| Formula | Symmetry | Case | Theory | Frequency of the lowest Γ-point optical mode (negative values denote imaginary frequencies) [cm^-1] |
|---|---|---|---|---|
| ordered CdS0.4Se0.6 | No. 160 | -1% biaxial strain in the (0001) plane | PET-OMat-S (machine-learned potential) | 25.63 |
| YZn2Ge | No. 123 | +2.4% biaxial strain in the (001) plane, other dimensions held | LDA | 72.34 |
| rubidium indium molybdate | No. 164 | - | HSE06 | 33.99 |
| CuHg2GaSe4 | No. 82 | +2.25% shear strain between [110] and [001] | GAM | 31.59 |
| BaSr2O3 | Immm | - | rigid-ion Morse (force field) | -95.19 |
| silver phosphate | No. 164 | - | rVV10 | 34.94 |
| eta-AuSn4 | No. 68 | -1.6% biaxial strain in the (010) plane | r2SCAN | 35.97 |
| MgTa2Sn | No. 123 | - | PBEsol | 120.8 |